barium cobalt aluminum silicide (BaCoAl₄Si₂) [P4/mmm, tetragonal] / r2SCAN meta-GGA / bare plasma frequency ωpl 3.38 eV / rms band velocity at the Fermi level 5.27 ×10⁵ m/s / bulk resistivity × electron mean free path 25.1 ×10⁻¹⁶ Ω m² / minimum plasma energy ħω_p 3.23 eV / maximum plasma energy ħω_p 3.46 eV / ρλ product along the best axis 23.8 ×10⁻¹⁶ Ω m²